Computed values

Hf3NbC4 (Cmmm) by r2SCAN → small-sphere absorption in water over the 400–700 nm range 11 μm²/μm³, small-sphere absorption in water over the 700–1350 nm range 11 μm²/μm³
monoclinic B$_2$CaRu$_2$ (C2/c, no. 15) by r2SCAN → small-sphere absorption in water over the 400–700 nm range 15 μm²/μm³, small-sphere absorption in water over the 700–1350 nm range 6.6 μm²/μm³
orthorhombic Ge$_2$LaSc (Pnma, no. 62) by r2SCAN → small-sphere absorption in water over the 400–700 nm range 12 μm²/μm³, small-sphere absorption in water over the 700–1350 nm range 6.2 μm²/μm³
MgPt2In2 (Pmmn) by r2SCAN → small-sphere absorption in water over the 400–700 nm range 30 μm²/μm³, small-sphere absorption in water over the 700–1350 nm range 3.4 μm²/μm³